Computed values

Within r²SCAN+rVV10 with HSE06 band edges, a film of P63/mmc Ti3Al (0001) on Fd-3m MgAl2O4 (111) (remark: this method failed a lab check: a barrier's change between two metals on one substrate) is found to have an n-type barrier height of 2.26 eV and a p-type barrier height of 5.01 eV. Within r²SCAN with HSE06 band edges, the interface between ScB12 and H-terminated diamond (111) (remark: this method failed its lab check) is found to have an n-type barrier height of 4.81 eV and a p-type barrier height of 0.49 eV. Cmce CoGe2(110) on I-42d ZnSiAs2(101) was studied in r²SCAN+rVV10 with HSE06 band edges (remark: this method failed a lab check: a barrier's change between two metals on one substrate), where its n-type barrier height equals 1.13 eV and its p-type barrier height equals 0.56 eV. Within r²SCAN with HSE06 band edges, Mo5Si3 on O-terminated diamond(001) (remark: this method failed its lab check) is found to have an n-type barrier height of 3.04 eV and a p-type barrier height of 2.25 eV. Within r²SCAN with hybrid band edges, the a-Sc0.7Ta0.3O1.8/GaN heterojunction (remark: a learned potential made the glass; this method failed a lab check: barrier for electrons) is found to have a conduction band offset (CBO, Sc0.7Ta0.3O1.8 relative to GaN) of 1.499 eV. the interface between NbGe2 and 4H-SiC (000-1) was studied in r²SCAN with HSE06 band edges (remark: this method failed its lab check), where its n-type barrier height equals 2.14 eV and its p-type barrier height equals 1.00 eV. Within r²SCAN with HSE06 band edges, Lu on GaP(110) (remark: this method failed a lab check: a barrier's change between two contacts on one III–V crystal; this method failed a lab check: a barrier's change between two nitrides or other such compounds on Si or Ge) is found to have an n-type barrier height of 1.06 eV and a p-type barrier height of 1.17 eV. Within r²SCAN+rVV10 with HSE06 band edges, a film of Fd-3m LiZn (111) on Fm-3m CdF2 (110), coincidence cell 2 (remark: this method failed a lab check: a barrier's change between two metals on one substrate) is found to have an n-type barrier height of 0.0501 eV and a p-type barrier height of 5.17 eV. Within r²SCAN+rVV10 with HSE06 band edges, the Sb (01-12)–monolayer HfSe2 interface (remark: this method failed a lab check: a barrier's change between two contacts, against spectra) is found to have an n-type barrier height of 0.208 eV and a p-type barrier height of 0.928 eV. Within r²SCAN+rVV10 with HSE06 band edges, the Ti2CCl2–monolayer PtS2 interface (remark: this method failed a lab check: a barrier's change between two contacts, against spectra) is found to have an n-type barrier height of 0.431 eV and a p-type barrier height of 2.219 eV. a film of Fm-3m Al (110) on C2/m Ga2O3 (100), coincidence cell 2 was studied in r²SCAN+rVV10 with HSE06 band edges (remark: this method failed a lab check: a barrier's change between two metals on one substrate), where its n-type barrier height equals -0.152 eV and its p-type barrier height equals 4.32 eV. Within r²SCAN+rVV10 with HSE06 band edges, the Ni (111)/La2SiO5 (100) interface is found to have an n-type barrier height of 2.74 eV. Within r²SCAN with HSE06 band edges, the interface between Y5Si3 and α-Ga2O3 (0001) (remark: this method failed its lab check) is found to have an n-type barrier height of -0.24 eV and a p-type barrier height of 4.86 eV. Within r²SCAN with HSE06 band edges, PtIn2 on c-BN(110) (remark: this method failed its lab check) is found to have an n-type barrier height of 2.14 eV and a p-type barrier height of 3.64 eV. a film of P-3m1 Ag2F (10-10) on R-3m CuAlO2 (01-12) was studied in r²SCAN+rVV10 with HSE06 band edges (remark: this method failed a lab check: a barrier's change between two metals on one substrate), where its n-type barrier height equals 2.48 eV and its p-type barrier height equals 1.02 eV. Within r²SCAN+rVV10 with HSE06 band edges, Pm-3m MgAg(110) on Fm-3m CaO(100), fit 2 (remark: this method failed a lab check: a barrier's change between two metals on one substrate) is found to have an n-type barrier height of 1.95 eV and a p-type barrier height of 3.37 eV.